Calculated properties

Al4Ni7Y (Pm, No. 6) by MACE-MPA-0 (machine-learned potential) -> Hill-averaged shear modulus G_H 42.24 GPa, modulus of elasticity (Hill average) 113.3 GPa, Voigt-Reuss-Hill Poisson ratio ν_VRH 0.342, v_L (polycrystal) 5.274 km s⁻¹, v_t (polycrystal) 2.587 km s⁻¹, θ_D^el 364.9 K
corundum-type Ta2Mg4O9 (P-3c1, No. 165), at 600 K by r²SCAN -> lattice thermal conductivity (κ_l) along [100] 3.8 W/m-K, lattice contribution to the b-axis thermal conductivity 3.8 W/m-K, lattice thermal conductivity along [001] 4.0 W/m-K
ZnCuIrMg3Y3 (P-6, No. 174) by r²SCAN -> CIELAB lightness L* 82, colour parameter a* 0.00, CIELAB b* 4, CIELAB chroma 4
Sb2O2(CO3) (Cm) by r²SCAN+rVV10 and r²SCAN -> Fröhlich coupling constant α for electrons 2.21, binding energy of the electron polaron 120 meV, electron polaron mass 0.98 m_e, valence-band Fröhlich constant 3.47, hole polaron stabilization energy 191 meV, polaron mass for holes 3.4 m_e